We ran r2SCAN+rVV10 on monoclinic C₂₃H₁₅BrO (P2₁) and found that its volume of the unit cell is 785.6 Å³ and its number of atoms in the cell is 80.
We ran PBE+U on Ba2Co2CrF12 (P-1) and found that its volume of the unit cell is 239.5 Å³ and its number of atoms in the cell is 17.
We ran DFT-PBEsol on orthorhombic Ba₃Ge₄ (barium germanide) (Cmmm) and found that its volume of the unit cell is 1700 Å³ and its number of formula units Z is 8.
We ran DFT-r2SCAN on NaPtAs (I41md) and found that its volume of the unit cell is 254.4 Å³, its number of atoms in the cell is 12 and its volume per atom is 21.20 Å³.
We ran MACE-MPA-0 (machine-learned potential) on orthorhombic Sc₂O₃ (scandium oxide) (Pbcn) and found that its volume of the unit cell is 230.1 Å³ and its number of atoms in the cell is 20.
When orthorhombic Al4 As1 P3 (Amm2) is calculated with SevenNet-l3i5 (machine-learned potential), the volume of the unit cell is 342.2 Å³ and the number of formula units Z is 2.
We ran r2SCAN+rVV10 on triclinic Cl2 H4 O2 Si2 (P1) and found that its volume of the unit cell is 152.2 Å³ and its number of atoms in the cell is 10.
We ran r2SCAN+D3(BJ) on Ca4MgCdPd4 (C2/m) and found that its volume of the unit cell is 441.9 Å³, its number of atoms in the cell is 20 and its volume per atom is 22.09 Å³.
We ran DFT (LDA) on C49 ZrSi₂ and found that its volume of the unit cell (Z = 4) is 192.3 Å³ and its volume per atom is 16.03 Å³.
When cubic KNa₃TiS₄ (potassium sodium titanium sulfide) (P4̄3m) is calculated with DFT-PBEsol, the volume of the unit cell (9 atoms) is 284.4 Å³ and the volume per atom is 31.60 Å³.
When cubic BaCl₂ (Fm3̄m) is calculated with optB88-vdW, the volume of the unit cell (Z = 4) is 392.8 Å³.
When orthorhombic W-Pd-Pt compound WPdPt (Cmcm) is calculated with HSEsol, the volume of the unit cell (Z = 4) is 174.4 Å³.
When tetragonal Ru₂Ge₃ is calculated with DFT-r2SCAN, the volume of the unit cell (Z = 4) is 305.6 Å³.
When Sc2MnSi2 (P4/mbm) is calculated with DFT-r2SCAN, the volume of the unit cell is 171.7 Å³ and the number of atoms in the cell is 10.
When tetragonal Ca-Ni-Al-Ga compound CaNi₂AlGa (I4̄m2) is calculated with DFT-PBEsol, the volume of the unit cell (10 atoms) is 161.9 Å³ and the volume per atom is 16.19 Å³.
We ran DFT-r2SCAN on cubic Ni₃CuC (nickel copper carbide) (Pm3̄m) and found that its volume of the unit cell (5 atoms) is 51.05 Å³.